Calculated properties

Formula & Space group & Functional & Result \\
\hline
trigonal Si6GeSn5 & P3m1 & PET-MAD-S 1.6 (machine-learned potential) & cell volume (Z = 1) 315.9 Å³; volume per atom 26.33 Å³ \\
trigonal NbMoN2 & P-3m1 & LDA & unit cell volume 40.34 Å³; number of formula units Z 1; volume per atom 10.09 Å³ \\
tetragonal SrSe3 & P-4 & r2SCAN+rVV10 & cell volume 2058 Å³; number of atoms in the cell 80 \\
orthorhombic cadmium germanium arsenide (CdGeAs2) & Amm2 & PBE & volume of the unit cell (Z = 8) 859.4 Å³; volume per atom 26.86 Å³ \\